Simulation summary

FeCrNb glass (atomic ratio Fe:Cr:Nb = 69:21:10)
functional: r2SCAN
remark: a learned potential made the glass; some cells are partly ordered
vibrational contribution to the entropy at 300 K: 3.68 k_B per atom
zero-point vibrational energy: 35.0 meV per atom

amorphous Co55Nb20Si15Hf10
functional: r2SCAN
remark: a learned potential made the glass
vibrational contribution to the entropy at 300 K: 3.64 k_B per atom
zero-point vibrational energy: 36.9 meV per atom

amorphous Zr–Ti–O (29 at.% Zr, 4.3 at.% Ti and 66.7 at.% O)
functional: r2SCAN+rVV10
remark: a learned potential made the glass
vibrational contribution to the entropy at 300 K: 2.21 k_B per atom
zero-point vibrational energy: 69.3 meV per atom

WZr glass (atomic ratio W:Zr = 76:24)
functional: r2SCAN
remark: a learned potential made the glass; some cells are partly ordered
vibrational contribution to the entropy at 300 K: 4.58 k_B per atom
zero-point vibrational energy: 25.5 meV per atom

amorphous Zn–W–O (33.3 at.% Zn, 8.3 at.% W and 58.3 at.% O)
functional: r2SCAN+rVV10
remark: a learned potential made the glass
vibrational contribution to the entropy at 300 K: 2.83 k_B per atom
zero-point vibrational energy: 63.0 meV per atom

CoTaZr glass (atomic ratio Co:Ta:Zr = 71:20:9)
functional: r2SCAN
remark: a learned potential made the glass
vibrational contribution to the entropy at 300 K: 3.99 k_B per atom
zero-point vibrational energy: 31.9 meV per atom

amorphous Zr–Si–O (22.3 at.% Zr, 11 at.% Si and 66.7 at.% O)
functional: r2SCAN+rVV10
remark: a learned potential made the glass
vibrational contribution to the entropy at 300 K: 2.08 k_B per atom
zero-point vibrational energy: 80.0 meV per atom

amorphous Si–Al–O–N (33 at.% Si, 2.1 at.% Al, 56.5 at.% O and 8.4 at.% N)
functional: r2SCAN+rVV10
remark: a learned potential made the glass
vibrational contribution to the entropy at 300 K: 1.59 k_B per atom
zero-point vibrational energy: 105 meV per atom

amorphous Sb20Ge14Se66
functional: r2SCAN+rVV10
remark: a learned potential made the glass
vibrational contribution to the entropy at 300 K: 5.12 k_B per atom
zero-point vibrational energy: 25.1 meV per atom

amorphous Fe62B26Nb12
functional: r2SCAN
remark: a learned potential made the glass
vibrational contribution to the entropy at 300 K: 2.84 k_B per atom
zero-point vibrational energy: 52.8 meV per atom

FeAlB glass (atomic ratio Fe:Al:B = 68:5:27)
functional: r2SCAN
remark: a learned potential made the glass
vibrational contribution to the entropy at 300 K: 2.77 k_B per atom
zero-point vibrational energy: 54.4 meV per atom

amorphous Si–Zr–O–N (29.5 at.% Si, 9.8 at.% Zr, 24.9 at.% O and 35.8 at.% N)
functional: r2SCAN+rVV10
remark: a learned potential made the glass
vibrational contribution to the entropy at 300 K: 1.60 k_B per atom
zero-point vibrational energy: 99.1 meV per atom